Mn₃TeO₆ (manganese orthotellurate) (No. 148) by r²SCAN+U => ΔE_hull 9 meV/atom, theoretical density 5.28 g/cm3, formation energy E_f calculated with spin–orbit coupling (SOC) -1.789 eV/atom; vs experiment: density = 5.31 g/cm³ (Mg3TeO6 type, X-ray density)
skutterudite Sn₃Ir₂Se₃ (No. 148) by r2SCAN => ΔE_hull 0.0 meV/atom, cohesive energy 4.48 eV/atom, theoretical density 8.85 g/cm3, formation energy E_f calculated with spin–orbit coupling (SOC) -0.518 eV/atom; vs experiment: density = 9.054 g/cm³ (rhombohedral, calculated from X-ray cell)
La1 Mo1 O5 (No. 14) by r2SCAN => ΔE_hull 59 meV/atom, cohesive energy 6.03 eV/atom, theoretical density 4.56 g/cm3
KEu(SO4)2·H2O (P21/c) by r2SCAN => ΔE_hull 0.0 meV/atom, cohesive energy 4.52 eV/atom, theoretical density 3.49 g/cm3
Ag1 B3 O5 (No. 33) by r2SCAN => ΔE_hull 0.0 meV/atom, cohesive energy 6.15 eV/atom, theoretical density 3.97 g/cm3
Cl2 Na5 Nb1 S4 (No. 38) by r²SCAN+rVV10 => ΔE_hull 42 meV/atom, cohesive energy 3.83 eV/atom, theoretical density 2.27 g/cm3
Cs1 I4 In2 Na1 (No. 10) by r²SCAN+rVV10 => ΔE_hull 96 meV/atom, cohesive energy 2.61 eV/atom, theoretical density 4.27 g/cm3, formation energy E_f calculated with spin–orbit coupling (SOC) -0.968 eV/atom
K2 Ni1 Rh2 Se6 (No. 12) by r2SCAN => ΔE_hull 15 meV/atom, cohesive energy 3.68 eV/atom, theoretical density 5.10 g/cm3
C₄H₂₀FO₄P (No. 88) by r²SCAN+rVV10 => ΔE_hull 52 meV/atom, cohesive energy 3.79 eV/atom, theoretical density 1.33 g/cm3
Ba1 Ca1 Cu1 F6 (No. 74) by r2SCAN => ΔE_hull 69 meV/atom, cohesive energy 4.85 eV/atom, theoretical density 4.46 g/cm3
C10 Cl6 S2 (No. 7) by r²SCAN+rVV10 => ΔE_hull 144 meV/atom, cohesive energy 5.07 eV/atom, theoretical density 2.18 g/cm3
As2 Ge1 K2 (No. 72) by r²SCAN+rVV10 => ΔE_hull 0.0 meV/atom, cohesive energy 2.92 eV/atom, theoretical density 3.31 g/cm3
Mo1 Nb1 O6 Sn1 (No. 102) by r²SCAN+U => ΔE_hull 16 meV/atom, theoretical density 6.17 g/cm3, formation energy E_f calculated with spin–orbit coupling (SOC) -2.364 eV/atom
C₈H₈Ag₂N₄O₅S (No. 2) by r²SCAN+rVV10 => ΔE_hull 308 meV/atom, cohesive energy 4.68 eV/atom, theoretical density 2.92 g/cm3
Cs2 Ge1 Hg1 S4 (No. 5) by r²SCAN+rVV10 => ΔE_hull 30 meV/atom, cohesive energy 3.24 eV/atom, theoretical density 4.58 g/cm3, formation energy E_f calculated with spin–orbit coupling (SOC) -0.906 eV/atom
LiSr2CuAs2 (P-6m2) by r2SCAN => ΔE_hull 15 meV/atom, cohesive energy 3.53 eV/atom, theoretical density 4.78 g/cm3
F7 La1 Rh1 (No. 14) by r2SCAN => ΔE_hull 0.0 meV/atom, cohesive energy 4.66 eV/atom, theoretical density 4.42 g/cm3
B1 Cl1 F4 O2 (No. 9) by r²SCAN+rVV10 => ΔE_hull 0.0 meV/atom, cohesive energy 3.82 eV/atom, theoretical density 2.57 g/cm3
Ca2Tc3O8 (C2/m) by r2SCAN => ΔE_hull 29 meV/atom, cohesive energy 5.74 eV/atom, theoretical density 5.08 g/cm3
Ag2 Cr2 P1 S6 (No. 12) by r2SCAN => ΔE_hull 80 meV/atom, cohesive energy 3.63 eV/atom, theoretical density 4.21 g/cm3
Bi1 Cs1 Pb1 S3 (No. 11) by r²SCAN+rVV10 => ΔE_hull 0.0 meV/atom, cohesive energy 3.46 eV/atom, theoretical density 6.10 g/cm3, formation energy E_f calculated with spin–orbit coupling (SOC) -0.757 eV/atom
C₂H₂Cu₃I₂N₃ (No. 13) by r²SCAN+rVV10 => ΔE_hull 155 meV/atom, cohesive energy 4.18 eV/atom, theoretical density 4.33 g/cm3, formation energy E_f calculated with spin–orbit coupling (SOC) -0.023 eV/atom
Cu1 Nd1 O1 Se1 (No. 129) by r2SCAN (remark: 4f levels left out) => ΔE_hull 0.0 meV/atom, theoretical density 7.17 g/cm3
Cl4 In1 (No. 12) by r²SCAN+rVV10 => ΔE_hull 36 meV/atom, cohesive energy 2.75 eV/atom, theoretical density 2.76 g/cm3
Ca6 Cl1 N1 Sn2 (No. 225) by r²SCAN+rVV10 => ΔE_hull 7 meV/atom, cohesive energy 3.85 eV/atom, theoretical density 3.41 g/cm3, formation energy E_f calculated with spin–orbit coupling (SOC) -1.218 eV/atom
Cl6 Cs2 Cu2 Pb1 (No. 12) by r²SCAN+rVV10 => ΔE_hull 37 meV/atom, cohesive energy 3.37 eV/atom, theoretical density 4.11 g/cm3, formation energy E_f calculated with spin–orbit coupling (SOC) -1.448 eV/atom
C₁₆H₁₄Cl₂Cu₂N₂O₂ (No. 14) by r²SCAN+rVV10 => ΔE_hull 248 meV/atom, cohesive energy 4.96 eV/atom, theoretical density 1.95 g/cm3
MgCd5P2Cl6 (P-3m1) by r²SCAN+rVV10 => ΔE_hull 13 meV/atom, cohesive energy 2.81 eV/atom, theoretical density 4.11 g/cm3
H1 Li2 P1 Sr1 (No. 63) by r2SCAN => ΔE_hull 11 meV/atom, cohesive energy 3.01 eV/atom, theoretical density 2.73 g/cm3
Mo2 Ni3 O11 Te1 (No. 12) by r²SCAN+U => ΔE_hull 0.0 meV/atom, theoretical density 5.40 g/cm3, formation energy E_f calculated with spin–orbit coupling (SOC) -1.594 eV/atom
Br3 Cl1 Tl4 (No. 13) by r²SCAN+rVV10 => ΔE_hull 37 meV/atom, cohesive energy 2.88 eV/atom, theoretical density 6.48 g/cm3, formation energy E_f calculated with spin–orbit coupling (SOC) -0.897 eV/atom
Cl6 K2 V1 (No. 71) by r²SCAN+U+rVV10 => ΔE_hull 0.0 meV/atom, theoretical density 2.55 g/cm3